DFT results

Q: What does r²SCAN give for K4Zn3H2F8 (I4/mmm)?
A: The total magnetic moment per formula unit is 0.00 μB.

Task: estimate the r2SCAN+rVV10 result for GeClF (P21/c).
Answer: total magnetic moment per formula unit 0.00 μB

Task: estimate the r²SCAN result for LiTaAl2 (P4/mmm).
Answer: total magnetic moment per formula unit 0.00 μB

Q: What does r²SCAN give for HgTeO3 (P-1)?
A: The total magnetic moment per formula unit is 0.00 μB.

Task: estimate the r2SCAN+rVV10 result for tetragonal CsAuI3 perovskite (I4/mmm).
Answer: total magnetic moment per formula unit 0.00 μB

Q: What does HSEsol give for Fe3Al2Si3O12 (Ia-3d)?
A: The total magnetic moment per formula unit is 4.0 μB.

Task: estimate the GGA-PBE result for double perovskite Sr2MgReO6.
Answer: total magnetic moment per formula unit 1.0 μB

Task: estimate the r²SCAN result for Ra2FeCu3As4 (P42/mcm).
Answer: total magnetic moment per formula unit 3.40 μB